| Crystal | Space group | Case | Method | Result |
|---|---|---|---|---|
| AcAuAsH | P3m1 | Mg substituting for Au, 1 in 8 | DFT-r2SCAN | lattice parameter a 4.484 angstrom; c-axis lattice parameter 4.600 angstrom; mean nearest-neighbor distance dNN of the dopant site 1.945 angstrom; volumetric strain based on volume per atom -0.623 % |
| Ga₅N₂As₃ | #160 | - | DFT-r2SCAN | lattice parameter a 3.692 angstrom; c-axis lattice parameter 45.65 angstrom; ρ 5.558 g cm⁻³; average nearest-neighbour interatomic distance 2.157 angstrom |
| Sc₆Ru₆ZnGa₁₇ | #225 | - | DFT-r2SCAN | lattice parameter a 12.42 angstrom |
| Ti₅Ru₃ | - | thin film exposing the (110) face, about 9 Å thick | DFT-PBEsol | lattice parameter a 4.313 angstrom; lattice constant b 12.55 angstrom; average nearest-neighbour interatomic distance 2.531 angstrom; out-of-plane distance between the outermost atoms 6.457 angstrom |